When Y6Si2AsSe3 (C2/m) is calculated with r2SCAN meta-GGA, the spectral width of the hyperbolic regime is 0.00 eV and the mean imaginary part of the interband dielectric function from 800 to 2500 nm is 4.4. When CoWTeO6 (P21212) is calculated with r²SCAN+U+rVV10, the ⟨V_Bader⟩(Co) is 9.6 Å³, the ⟨V_Bader⟩(W) is 10.3 Å³, the ⟨V_Bader⟩(Te) is 15.0 Å³ and the ⟨V_Bader⟩(O) is 13.4 Å³.